MgCd3Te4 (P3m1, #156) was studied in revPBE, where its volume of the unit cell equals 300.3 Å³ and its number of formula units Z equals 1.
Within SevenNet-0 (machine-learned potential), WTaN2 (P-3m1, #164) is found to have a unit cell volume (Z = 1) of 42.16 Å³.
Within MACE-MPA-0 (machine-learned potential), SnSiO4 (C2221) is found to have a conventional cell volume of 430.3 Å³ and a number of formula units Z of 4.
CdSiBi2 (I-42d, #122) was studied in r²SCAN+D4, where its unit-cell volume (16 atoms) equals 531.4 Å³.
CuGaTe2 (R3m, #160) was studied in r2SCAN, where its unit cell volume (hexagonal axes, Z = 3) equals 330.2 Å³.
Within MACE-MPA-0 (machine-learned potential), SnSe2 (P6_222, #180) (remark: doubtful: it relaxed to a cell whose proportions differ from the given one's by over 8%) is found to have a unit cell volume of 394.2 Å³ and a number of atoms in the cell of 9.
Within PET-OMat-S (machine-learned potential), MgCd4S2Se3 (Imm2, #44) is found to have a cell volume V of 554.1 Å³ and a number of atoms in the cell of 20.
luzonite-type In3GaAs4 (P-43m, #215) was studied in r²SCAN+rVV10, where its volume of the conventional unit cell equals 213.4 Å³ and its number of formula units Z equals 1.
Sr2GdAu8Sn3 (Pnnm, #58) was studied in PBE+U, where its unit cell volume (Z = 2) equals 660.8 Å³.
TaIr2 (P6_422, #181) was studied in PBEsol, where its unit-cell volume equals 138.8 Å³ and its number of formula units Z equals 3.
Within r2SCAN, LiCoAl2 (Fm-3m, #225) is found to have a unit cell volume of 196.4 Å³ and a number of formula units Z of 4.
Within r2SCAN, K2Ga2IBr5 (P1, #1) is found to have a volume of the unit cell of 348.2 Å³ and a number of formula units Z of 1.
ThIrIn (P-62m, #189) was studied in r2SCAN, where its unit-cell volume equals 204.4 Å³ and its number of atoms in the cell equals 9.
HfCuSn (P6_3/mmc, #194) was studied in r²SCAN+rVV10, where its unit cell volume equals 107.5 Å³ and its number of formula units Z equals 2.
zinc-blende SnGe was studied in RPBE, where its unit cell volume equals 248.4 Å³, its number of atoms in the cell equals 8 and its volume per atom equals 31.05 Å³.
Within r2SCAN, Mn2Co2Al7 (C2/m, #12) is found to have a unit-cell volume (Z = 2) of 300.1 Å³ and a volume per atom of 13.64 Å³.